First-principles data

DFT-r2SCAN gives cubic B6 Mg4 O12 S1 (space group I-43m, #217) (at 600 K) a phonon thermal conductivity of 8.5 W m⁻¹ K⁻¹, an isotopically pure lattice thermal conductivity of 8.6 W m⁻¹ K⁻¹, a lattice thermal conductivity at a grain size of 100 nm of 5.9 W m⁻¹ K⁻¹, a lattice thermal diffusivity of 2.5 mm²/s, an isochoric heat capacity Cv of 3.47 MJ/(m³ K) and a heat-capacity-weighted mean anharmonic linewidth relative to frequency (%) of 2.4.
DFT-r2SCAN predicts that tetragonal K1 La1 O4 Ti1 (space group P4/nmm, #129) (at 300 K) has a κ_lat (a axis) of 5.0 W m⁻¹ K⁻¹, a κL,b of 5.0 W m⁻¹ K⁻¹ and a lattice thermal conductivity along the c axis of 1.7 W m⁻¹ K⁻¹.
r²SCAN+U predicts that BaFe(SO4)2 (space group P-1) (at 300 K) has a κ_lat (a axis) of 1.7 W m⁻¹ K⁻¹, a κL,b of 1.7 W m⁻¹ K⁻¹ and a lattice thermal conductivity along the c axis of 1.5 W m⁻¹ K⁻¹.
DFT-r2SCAN predicts that orthorhombic Mg1 Si1 Sr1 (space group Pnma, #62) (at 300 K) has a phonon thermal conductivity of 3.7 W m⁻¹ K⁻¹, an isotopically pure lattice thermal conductivity of 3.7 W m⁻¹ K⁻¹, a lattice thermal conductivity at a grain size of 100 nm of 2.4 W m⁻¹ K⁻¹, a lattice thermal diffusivity of 2.4 mm²/s, an isochoric heat capacity Cv of 1.52 MJ/(m³ K) and a heat-capacity-weighted mean anharmonic linewidth relative to frequency (%) of 1.6.
r²SCAN+U gives rhombohedral iron(III) selenate (space group R-3, #148) (at 300 K) a phonon thermal conductivity of 1.3 W m⁻¹ K⁻¹, an isotopically pure lattice thermal conductivity of 1.3 W m⁻¹ K⁻¹, a lattice thermal conductivity at a grain size of 100 nm of 1.2 W m⁻¹ K⁻¹, a lattice thermal diffusivity of 0.60 mm²/s, an isochoric heat capacity Cv of 2.10 MJ/(m³ K) and a heat-capacity-weighted mean anharmonic linewidth relative to frequency (%) of 4.3.
r²SCAN+U predicts that MoO2Te (space group P-1) (at 300 K) (remark: metallic, and in good metals electrons carry most of the heat; the lattice part leaves out scattering by electrons, so may be too high) has a phonon thermal conductivity of 7.8 W m⁻¹ K⁻¹, an isotopically pure lattice thermal conductivity of 8.0 W m⁻¹ K⁻¹, a lattice thermal conductivity at a grain size of 100 nm of 6.1 W m⁻¹ K⁻¹, a lattice thermal diffusivity of 3.4 mm²/s, an isochoric heat capacity Cv of 2.27 MJ/(m³ K) and a heat-capacity-weighted mean anharmonic linewidth relative to frequency (%) of 2.0.
r²SCAN+U predicts that rhombohedral Ba1 Co1 O8 P2 (space group R-3, #148) (at 300 K) has a phonon thermal conductivity of 5.6 W m⁻¹ K⁻¹, an isotopically pure lattice thermal conductivity of 5.6 W m⁻¹ K⁻¹, a lattice thermal conductivity at a grain size of 100 nm of 4.1 W m⁻¹ K⁻¹, a lattice thermal diffusivity of 2.5 mm²/s, an isochoric heat capacity Cv of 2.26 MJ/(m³ K) and a heat-capacity-weighted mean anharmonic linewidth relative to frequency (%) of 1.6.
DFT-r2SCAN gives ZnP (space group P-1) (at 300 K) a phonon thermal conductivity of 6.8 W m⁻¹ K⁻¹, an isotopically pure lattice thermal conductivity of 7.0 W m⁻¹ K⁻¹, a lattice thermal conductivity at a grain size of 100 nm of 4.0 W m⁻¹ K⁻¹, a lattice thermal diffusivity of 3.4 mm²/s, an isochoric heat capacity Cv of 2.04 MJ/(m³ K) and a heat-capacity-weighted mean anharmonic linewidth relative to frequency (%) of 2.4.
r²SCAN+rVV10 gives monoclinic Ge1 O4 Pd1 (space group C2/m, #12) (at 600 K) a phonon thermal conductivity of 26 W m⁻¹ K⁻¹, an isotopically pure lattice thermal conductivity of 27 W m⁻¹ K⁻¹, a lattice thermal conductivity at a grain size of 100 nm of 16 W m⁻¹ K⁻¹, a lattice thermal diffusivity of 7.6 mm²/s, an isochoric heat capacity Cv of 3.40 MJ/(m³ K) and a heat-capacity-weighted mean anharmonic linewidth relative to frequency (%) of 1.7.
DFT-r2SCAN predicts that titanite (calcium titanium silicate) (space group C2/c, #15) (at 300 K) has a phonon thermal conductivity of 3.4 W m⁻¹ K⁻¹, an isotopically pure lattice thermal conductivity of 3.4 W m⁻¹ K⁻¹, a lattice thermal conductivity at a grain size of 100 nm of 3.0 W m⁻¹ K⁻¹, a lattice thermal diffusivity of 1.4 mm²/s, an isochoric heat capacity Cv of 2.52 MJ/(m³ K) and a heat-capacity-weighted mean anharmonic linewidth relative to frequency (%) of 4.0. Experiment gives CaTiSiO5 (sphene) a thermal conductivity of 2.34 W/(m K).
DFT-r2SCAN predicts that cubic Cr4 Mn1 S8 Zn1 (space group F-43m, #216) (at 600 K) has a phonon thermal conductivity of 7.9 W m⁻¹ K⁻¹, an isotopically pure lattice thermal conductivity of 8.0 W m⁻¹ K⁻¹, a lattice thermal conductivity at a grain size of 100 nm of 4.6 W m⁻¹ K⁻¹, a lattice thermal diffusivity of 3.6 mm²/s, an isochoric heat capacity Cv of 2.21 MJ/(m³ K) and a heat-capacity-weighted mean anharmonic linewidth relative to frequency (%) of 1.4.
DFT-r2SCAN predicts that tetragonal Ba1 Hf1 N2 (space group P4/nmm, #129) (at 300 K) has a phonon thermal conductivity of 6.4 W m⁻¹ K⁻¹, an isotopically pure lattice thermal conductivity of 6.5 W m⁻¹ K⁻¹, a lattice thermal conductivity at a grain size of 100 nm of 4.9 W m⁻¹ K⁻¹, a lattice thermal diffusivity of 3.4 mm²/s, an isochoric heat capacity Cv of 1.91 MJ/(m³ K) and a heat-capacity-weighted mean anharmonic linewidth relative to frequency (%) of 1.7.
r²SCAN+rVV10 predicts that trigonal Hf1 S1 Se1 (space group P3m1, #156) (at 600 K) has a κ_lat (a axis) of 6.7 W m⁻¹ K⁻¹, a κL,b of 6.7 W m⁻¹ K⁻¹ and a lattice thermal conductivity along the c axis of 1.1 W m⁻¹ K⁻¹.
DFT-r2SCAN predicts that monoclinic Ga4 Mn1 S8 Zn1 (space group C2, #5) (at 600 K) has a phonon thermal conductivity of 4.9 W m⁻¹ K⁻¹, an isotopically pure lattice thermal conductivity of 4.9 W m⁻¹ K⁻¹, a lattice thermal conductivity at a grain size of 100 nm of 2.9 W m⁻¹ K⁻¹, a lattice thermal diffusivity of 2.6 mm²/s, an isochoric heat capacity Cv of 1.88 MJ/(m³ K) and a heat-capacity-weighted mean anharmonic linewidth relative to frequency (%) of 2.2.
DFT-r2SCAN predicts that cubic Co1 Pt3 (space group Pm-3m, #221) (at 600 K) (remark: metallic, and in good metals electrons carry most of the heat; by PBEsol, their part is 95 W/(m K) at 300 K; the lattice part leaves out scattering by electrons, so may be too high) has a phonon thermal conductivity of 2.8 W m⁻¹ K⁻¹, an isotopically pure lattice thermal conductivity of 2.8 W m⁻¹ K⁻¹, a lattice thermal conductivity at a grain size of 100 nm of 2.2 W m⁻¹ K⁻¹, a lattice thermal diffusivity of 0.98 mm²/s, an isochoric heat capacity Cv of 2.83 MJ/(m³ K) and a heat-capacity-weighted mean anharmonic linewidth relative to frequency (%) of 3.9.
r²SCAN+U predicts that orthorhombic lithium cobalt silicate (space group Pna21, #33) (at 600 K) has a κ_lat (a axis) of 4.5 W m⁻¹ K⁻¹, a κL,b of 5.0 W m⁻¹ K⁻¹ and a lattice thermal conductivity along the c axis of 5.9 W m⁻¹ K⁻¹.
DFT-r2SCAN predicts that tetragonal ordered ZnTe0.25Se0.5S0.25 (space group I-42m, #121) (at 600 K) has a phonon thermal conductivity of 5.6 W m⁻¹ K⁻¹, an isotopically pure lattice thermal conductivity of 5.6 W m⁻¹ K⁻¹, a lattice thermal conductivity at a grain size of 100 nm of 3.1 W m⁻¹ K⁻¹, a lattice thermal diffusivity of 3.2 mm²/s, an isochoric heat capacity Cv of 1.76 MJ/(m³ K) and a heat-capacity-weighted mean anharmonic linewidth relative to frequency (%) of 3.1.
DFT-r2SCAN gives Li2GaAlSe4 (space group I-4) (at 600 K) a κ_lat (a axis) of 3.9 W m⁻¹ K⁻¹, a κL,b of 3.9 W m⁻¹ K⁻¹ and a lattice thermal conductivity along the c axis of 5.5 W m⁻¹ K⁻¹.
DFT-r2SCAN gives Ti3O3N2 (space group Cm) (at 300 K) a phonon thermal conductivity of 9.5 W m⁻¹ K⁻¹, an isotopically pure lattice thermal conductivity of 9.6 W m⁻¹ K⁻¹, a lattice thermal conductivity at a grain size of 100 nm of 5.7 W m⁻¹ K⁻¹, a lattice thermal diffusivity of 3.6 mm²/s, an isochoric heat capacity Cv of 2.63 MJ/(m³ K) and a heat-capacity-weighted mean anharmonic linewidth relative to frequency (%) of 2.8.
r²SCAN+U gives trigonal F6 Na1 Ni1 Tl1 (space group P-31c, #163) (at 300 K) a phonon thermal conductivity of 1.7 W m⁻¹ K⁻¹, an isotopically pure lattice thermal conductivity of 1.7 W m⁻¹ K⁻¹, a lattice thermal conductivity at a grain size of 100 nm of 1.5 W m⁻¹ K⁻¹, a lattice thermal diffusivity of 0.64 mm²/s, an isochoric heat capacity Cv of 2.63 MJ/(m³ K) and a heat-capacity-weighted mean anharmonic linewidth relative to frequency (%) of 4.3.
r²SCAN+rVV10 predicts that triclinic In2 Mn1 S3 Se1 (space group P1, #1) (at 600 K) has a phonon thermal conductivity of 2.4 W m⁻¹ K⁻¹, an isotopically pure lattice thermal conductivity of 2.4 W m⁻¹ K⁻¹, a lattice thermal conductivity at a grain size of 100 nm of 1.6 W m⁻¹ K⁻¹, a lattice thermal diffusivity of 1.5 mm²/s, an isochoric heat capacity Cv of 1.60 MJ/(m³ K) and a heat-capacity-weighted mean anharmonic linewidth relative to frequency (%) of 3.4.
DFT-r2SCAN gives pyroxene-type BiGaO3 (at 300 K) a phonon thermal conductivity of 3.0 W m⁻¹ K⁻¹, an isotopically pure lattice thermal conductivity of 3.0 W m⁻¹ K⁻¹, a lattice thermal conductivity at a grain size of 100 nm of 2.4 W m⁻¹ K⁻¹, a lattice thermal diffusivity of 1.3 mm²/s, an isochoric heat capacity Cv of 2.38 MJ/(m³ K) and a heat-capacity-weighted mean anharmonic linewidth relative to frequency (%) of 2.8.
DFT-r2SCAN gives triclinic Al2 Ba1 Ge1 S6 (space group P1, #1) (at 300 K) a κ_lat (a axis) of 1.0 W m⁻¹ K⁻¹, a κL,b of 1.0 W m⁻¹ K⁻¹ and a lattice thermal conductivity along the c axis of 1.0 W m⁻¹ K⁻¹.
DFT-r2SCAN predicts that monoclinic Be2 Mg1 S3 (space group Cc, #9) (at 600 K) has a phonon thermal conductivity of 9.6 W m⁻¹ K⁻¹, an isotopically pure lattice thermal conductivity of 9.7 W m⁻¹ K⁻¹, a lattice thermal conductivity at a grain size of 100 nm of 6.2 W m⁻¹ K⁻¹, a lattice thermal diffusivity of 4.2 mm²/s, an isochoric heat capacity Cv of 2.30 MJ/(m³ K) and a heat-capacity-weighted mean anharmonic linewidth relative to frequency (%) of 1.7.